Formula	Symmetry	Theory	Result
Zr3PtRhPdAlIn2	Pm, monoclinic	MACE-MPA-0 (machine-learned potential)	volume of the unit cell (Z = 1) 170.8 Å³
barium yttrium fluoride BaYF5	P4/mmm, tetragonal	PET-MAD-S 1.6 (machine-learned potential)	volume of the unit cell (7 atoms) 98.75 Å³; volume per atom 14.11 Å³
rubidium zinc gallium arsenide RbZnGaAs2	I-4m2, tetragonal	r2SCAN	volume of the unit cell (Z = 2) 248.9 Å³; volume per atom 24.89 Å³
ScTa3Zr2	P-62m	PBEsol	volume of the unit cell (6 atoms) 118.6 Å³
NaTl-type LiGa	-	r2SCAN	volume of the unit cell (16 atoms) 235.0 Å³
niobium aluminum carbide Nb2Al2C	P-3m1, trigonal	r2SCAN	volume of the unit cell (Z = 1) 75.55 Å³
Ag4HClBr2	P2/m, monoclinic	r2SCAN+D4	volume of the unit cell 155.5 Å³; number of atoms in the cell 8; volume per atom 19.43 Å³
plutonium osmium silicide PuOsSi	Pnma, orthorhombic	r2SCAN	volume of the unit cell (12 atoms) 214.1 Å³
OsO4	C2/c	r2SCAN+D3	volume of the unit cell (20 atoms) 305.4 Å³
TaCo2Ag	Fm-3m	EAM (force field)	volume of the unit cell (16 atoms) 225.0 Å³
Ba3ScBi3 intermetallic	Cmce, orthorhombic	r2SCAN+rVV10	volume of the unit cell (Z = 8) 2363 Å³; volume per atom 42.20 Å³
niobium telluride NbTe3	Cmcm, orthorhombic	rev-vdW-DF2	volume of the unit cell (16 atoms) 421.6 Å³
AgInCuSn	Pmn21	PBEsol	volume of the unit cell (8 atoms) 158.9 Å³
platinum palladium silicide PtPdSi2	P21/m, monoclinic	LDA	volume of the unit cell 116.5 Å³; number of formula units Z 2
Zr5Rh2 intermetallic	C2/c, monoclinic	r2SCAN	volume of the unit cell (28 atoms) 597.2 Å³
NiAg5In4 intermetallic	C2/m, monoclinic	HSE06	volume of the unit cell (20 atoms) 418.4 Å³
MgZnO2	C2/m	PET-MAD-S 1.6 (machine-learned potential)	volume of the unit cell 229.0 Å³; number of atoms in the cell 24
iridium silicide IrSi2	C2/m, monoclinic	MACE-MPA-0 (machine-learned potential)	volume of the unit cell 176.8 Å³; number of atoms in the cell 12; volume per atom 14.73 Å³
CoTe	P63/mmc	PET-OMat-S (machine-learned potential)	volume of the unit cell (Z = 2) 69.94 Å³
TiNi4Al intermetallic	F-43m, cubic	CHGNet 0.3.0 (machine-learned potential)	volume of the unit cell (Z = 4) 291.9 Å³; volume per atom 12.16 Å³
SrCd2Sb2	P-3m1	PBE	volume of the unit cell (Z = 1) 157.1 Å³
ThCr2Si2-type BaPd2As2	-	PET-OMat-S (machine-learned potential)	volume of the unit cell (Z = 2) 216.3 Å³
Ag3AsS4	I-42m	PBEsol	volume of the unit cell 349.8 Å³; number of atoms in the cell 16
barium magnesium oxide Ba2MgO3	P-3m1, trigonal	HSE06	volume of the unit cell (Z = 1) 100.7 Å³